r2SCAN shifted to the HSE06 gap gives AlMo4S8 in R3m a computed absorption onset relative to the band gap of 0.11 eV, a photon energy at which the direct absorption coefficient reaches 10 μm⁻¹ of 1.35 eV, a direct optical absorption coefficient α at λ = 589 nm of 9.5 per μm and an ideal PCE at 0.5 μm absorber thickness (direct transitions only) of 21.3 %. r2SCAN shifted to the HSE06 gap+SOC gives Cs$_{3}$Al$_{2}$Bi$_{3}$ in P2$_{1}$/m, #11 a long-wavelength refractive index of 3.19, a high-frequency dielectric constant of 10.2, a real refractive index (589 nm) of 3.60, a long-wavelength Δn of 0.401, a Δn at 589 nm of 0.355 and a photon energy at which the direct absorption coefficient reaches 1 μm⁻¹ of 0.96 eV. r²SCAN gives La$_{2}$Pd$_{2}$AsPO$_{2}$ in P4mm, #99 (for T = 300 K) (remark: metallic, and in good metals electrons carry most of the heat; the lattice part leaves out scattering by electrons, so may be too high) a lattice thermal conductivity along the a axis of 4.3 W/mK, a lattice thermal conductivity along the b axis of 4.3 W/mK and a lattice thermal conductivity along [001] of 1.5 W/mK. r2SCAN+U and HSE06 gives In$_{2}$V$_{2}$O$_{7}$ in Cm, #8 an elastic stiffness constant C$_{46}$ of 7.4 GPa. r²SCAN predicts that TiCo$_{6}$Al in P4/mmm, #123 has a plasma frequency ω$_{p}$ of 3.71 eV, a Fermi velocity v$_{F}$ (rms) of 3.68 ×10⁵ m/s, a bulk resistivity × electron mean free path of 14.4 ×10⁻¹⁶ Ω m², a smallest principal plasma frequency of 3.14 eV, a ħω_p (max) of 3.97 eV and an electrical resistivity times electron mean free path (ρ·λ) for transport along the best axis of 12.3 ×10⁻¹⁶ Ω m². r2SCAN+rVV10 predicts that K$_{2}$AgRhBr$_{6}$ in P$\bar{3}$m1, #164 has a Rh-site V$_{zz}$ of 1.71 ×10²¹ V/m², an EFG asymmetry parameter η at the Rh site of 0.00, a Br-site V$_{zz}$ of 34.2 ×10²¹ V/m², an EFG asymmetry parameter η at the Br site of 0.29, an absolute value of the nuclear quadrupole coupling constant of bromine of 255 MHz and a highest NQR transition frequency for Br of 129 MHz. r2SCAN+rVV10 predicts that C$_{18}$H$_{12}$CuN$_{2}$O$_{2}$ in P2$_{1}$/c, #14 has an absolute value of the nuclear quadrupole coupling constant of copper of 17.0 MHz, a highest NQR transition frequency for Cu of 9.21 MHz, an O-site V$_{zz}$ of 12.2 ×10²¹ V/m², an EFG asymmetry parameter η at the O site of 0.14, an absolute value of the nuclear quadrupole coupling constant of oxygen of 7.55 MHz and a highest NQR transition frequency for O of 2.25 MHz. r2SCAN+SOC predicts that InS in R3m has a Seebeck coefficient α at 900 K without doping of -289 uV/K. r²SCAN predicts that LiCeSbO in P4/nmm, #129 has a resistivity × MFP, worst axis of 398 ×10⁻¹⁶ Ω m². r2SCAN+rVV10 predicts that 2H-MoSe$_{2}$ in P6$_{3}$/mmc, #194 has a crystallographic density D$_{x}$ of 6.72 g/cm3, a decomposition energy ΔE$_{d}$ (compound minus competing phases) of 6 meV per atom and an energy of cohesion of 4.55 eV/atom. As measured, it has a density of 6.9 g/cm³ and a cohesive energy of 4.55 eV per atom (heats of formation). r²SCAN gives Sc$_{3}$Ir$_{2}$Mg$_{3}$ in P$\bar{6}$2m, #189 a V/N of 20 A^3/atom. r²SCAN predicts that BaBiSbSe$_{2}$ in P4/nmm, #129 has a heat of formation of -0.9 eV/atom.